C7H9LiO9S in P-1 was studied in r2SCAN+rVV10, where its occupation n_3p per S atom equals 1.4 and its centre of gravity of the occupied S 3p states with respect to the top of the valence band equals -7.49 eV.
Within r2SCAN meta-GGA, HoSm3O6 in #148 is found to have an occupation n_5d per Sm atom of 1.2, a centre of gravity of the occupied Sm 5d states with respect to the top of the valence band of -1.82 eV, an occupation n_5d per Ho atom of 1.2, a centre of gravity of the occupied Ho 5d states with respect to the top of the valence band of -1.90 eV, an occupation n_2p per O atom of 4.9 and a centre of gravity of the occupied O 2p states with respect to the top of the valence band of -1.29 eV.
SnPbTe2 in #160 was studied in r2SCAN+rVV10, where its occupation n_5s per Te atom equals 1.8, its centre of gravity of the occupied Te 5s states with respect to the top of the valence band equals -11.35 eV, its occupation n_5p per Te atom equals 4.3 and its centre of gravity of the occupied Te 5p states with respect to the top of the valence band equals -2.76 eV.
Within r2SCAN meta-GGA, U3MgCs2O12 in #166 is found to have an occupation n_5p per Cs atom of 5.9, an occupied Cs 5p band center relative to the Fermi level of -6.69 eV, an occupation n_6d per U atom of 1.7, an occupied U 6d band center relative to the Fermi level of -3.19 eV, an occupation n_5f per U atom of 2.5 and an occupied U 5f band center relative to the Fermi level of -1.88 eV.